First-principles data

Q: What does r2SCAN, with the LDA for the positron give for Heusler Pd2ZrAl (Fm-3m)?
A: The positron lifetime in the defect-free lattice is 119 ps.